DFT results

According to r2SCAN, MgZr3N4 (Pm-3m, cubic) has a net moment of 0.00 μB/formula unit.
According to r2SCAN+rVV10, Bi3O3SCl (P4/nmm) has a total spin moment per formula unit of 0.00 μB.
At the PBE+U level, MgNi2Mn2O8 (Cmce, orthorhombic) shows a magnetic moment of 0.00 μB/formula unit.
According to r2SCAN, Th3NiPd2 (Cmcm, orthorhombic) (remark: the magnetic order is undecided) has a net magnetic moment per f.u. of 0.50 μ_B.
At the LDA level, HgMnSeTe (P3m1) (remark: another spin order may be lower) shows a total magnetic moment of 4.92 μB per formula unit.
According to PBEsol, CrTi4NbN6 (P-3m1, trigonal) (remark: another spin order may be lower) has a net magnetic moment of 2.06 μB/formula unit.
At the r2SCAN level, Mg3Pt2Ga (Fd-3m, cubic) shows a net moment per formula unit of 0.00 μB.
At the r2SCAN+rVV10 level, LaCo2As2 (Fmmm, orthorhombic) (remark: another spin order may be lower) shows a net magnetic moment of 1.97 μB per formula unit.
At the r2SCAN level, MgMn5As4 (Cm) shows a total magnetic moment of 0.00 μB/formula unit.
According to PBE+U, Sr3Co2O5 (Immm, orthorhombic) has a magnetic moment of 0.00 μB/formula unit.
According to r2SCAN, Sr2Cr3As2O2 (I4/mmm, tetragonal) has a net magnetic moment per f.u. of 0.00 μ_B.
At the PBEsol level, WCrO4 (Cmmm, orthorhombic) shows a total magnetic moment of 0.00 μB per formula unit.
According to r2SCAN, Zn3Ga10Ge3P16 (P-43n, cubic) has a total spin moment of 0.00 μB per formula unit.
At the r2SCAN level, ScPS (Cmce, orthorhombic) shows a net moment per formula unit of 0.00 μB.
At the r2SCAN level, Hf7TaNi4 (Imma, orthorhombic) shows a net moment of 0.00 μB/formula unit.
At the r2SCAN level, Mn24Al5 (I-43m, cubic) shows a total magnetic moment of 0.00 μB per formula unit.